Computed values

rhombohedral Pt2CoSc4 in R-3m | r2SCAN | magnetic moment 0.0 μ_B/atom
Ga8As7N in F-43m | HSE06 | magnetic moment 0.0 μ_B/atom
monoclinic NaPtS2O8 in C2/m | r2SCAN | magnetic moment 0.0 μ_B/atom
tetragonal AlIrMn in P4/mmm | r2SCAN | magnetic moment 0.0 μ_B/atom
monoclinic Np2Na2O7 in P21/c | r2SCAN | magnetic moment 0.0 μ_B/atom
tetragonal Ti2OTe2 in I4/mmm | r2SCAN+D4 | magnetic moment 0.0 μ_B/atom
PuIn3 in Pm-3m | r2SCAN | magnetic moment 0.0 μ_B/atom
rhombohedral W8Cr3Fe3N16 in R-3m | r2SCAN | magnetic moment 0.3 μ_B/atom
tetragonal Sc11Ge10 in I4/mmm | r2SCAN | magnetic moment 0.0 μ_B/atom
orthorhombic LaSi3As5 in Pnma | r2SCAN+rVV10 | magnetic moment 0.0 μ_B/atom
monoclinic Np2Rb5F12 in C2/m | r2SCAN | magnetic moment 0.4 μ_B/atom
orthorhombic Sr3BaSi2 in Pmn21 | SCAN | magnetic moment 0.0 μ_B/atom
tetragonal IrYLaO5 in P4/m | r2SCAN | magnetic moment 0.0 μ_B/atom
rhombohedral RbScSe2O6 in R-3m | r2SCAN | magnetic moment 0.0 μ_B/atom
rhombohedral MnLi2TeO6 in R3 | r2SCAN+U | magnetic moment 0.3 μ_B/atom
trigonal AlGaN2 in P3m1 | r2SCAN | magnetic moment 0.0 μ_B/atom
C54 TiSi2 | revTPSS | magnetic moment 0.0 μ_B/atom
GdAl2 in Fd-3m | vdW-DF3-opt2 | magnetic moment 2.5 μ_B/atom; vs experiment: saturation moment per atom = 2.37 μB (MgCu2 type, single crystal, 4.2 K, induction magnetometry)
YMg2Ni9 in R-3m | r2SCAN | magnetic moment 0.3 μ_B/atom
ZrPtSn in P-62m | r2SCAN | magnetic moment 0.0 μ_B/atom
rhombohedral Ge5Te6 in R-3m | r2SCAN | magnetic moment 0.0 μ_B/atom
monoclinic NpBaNa2Cl8 in P2/m | r2SCAN+rVV10 | magnetic moment 0.2 μ_B/atom
cubic AgYbFr2Cl6 in Fm-3m | r2SCAN+rVV10 | magnetic moment 0.0 μ_B/atom
monoclinic TiSrTlCl6 in Cc | r2SCAN+U+rVV10 | magnetic moment 0.1 μ_B/atom